DFT results

According to r²SCAN, ZrNi₄Zn in No. 216 has a volume of the conventional unit cell of 302.3 Å³ and a number of formula units Z of 4.

According to r²SCAN, Ho₂Si₂O₇ in No. 62 has a conventional cell volume (44 atoms) of 551.3 Å³ and a volume per atom of 12.53 Å³.

At the PET-MAD-S 1.6 (machine-learned potential) level, HfZr₃O₈ in No. 65 shows a cell volume V of 261.4 Å³, a number of formula units Z of 2 and a volume per atom of 10.89 Å³.

At the RPBE level, Mo₂Rh₂Cu in No. 107 shows a unit cell volume of 145.5 Å³, a number of atoms in the cell of 10 and a volume per atom of 14.55 Å³.

According to r²SCAN, Mo4RhB4 in C2/m has a cell volume V (36 atoms) of 389.9 Å³ and a volume per atom of 10.83 Å³.

At the SevenNet-l3i5 (machine-learned potential) level, VTaMoMn in No. 131 shows a unit cell volume (Z = 2) of 117.1 Å³.

According to r2SCAN+rVV10, Ca₂AuN in No. 63 has a unit-cell volume of 309.8 Å³ and a number of formula units Z of 4.

At the r²SCAN level, Ba3SrZr4O11Te in P4/nmm shows a volume of the unit cell of 661.6 Å³ and a number of atoms in the cell of 40.

According to PET-OMat-S (machine-learned potential), V₆CrOs₄Ru in No. 44 has a cell volume (24 atoms) of 324.4 Å³.

At the r²SCAN level, Li₄Ni₅O₁₀ in No. 2 shows a volume of the unit cell of 165.5 Å³ and a number of atoms in the cell of 19.

According to r²SCAN, α-CuInSe₂ has a unit cell volume of 393.1 Å³ and a number of formula units Z of 4.

At the r²SCAN level, Ti4Ag5Au in Amm2 shows a volume of the unit cell of 343.2 Å³ and a number of atoms in the cell of 20.

At the r2SCAN+D4 level, Pb2V2O5(SeO3)2 in P-1 shows a unit cell volume of 475.7 Å³, a number of formula units Z of 2 and a volume per atom of 13.99 Å³.

At the PBEsol level, Rh2Cu in P2/m shows a unit cell volume (6 atoms) of 77.72 Å³.

According to PBEsol, Ti2ZnAl3 in P63/mmc has a unit-cell volume (Z = 2) of 183.4 Å³.

At the r2SCAN+D3(BJ) level, TlAg in No. 221 shows a cell volume of 44.21 Å³, a number of formula units Z of 1 and a volume per atom of 22.10 Å³.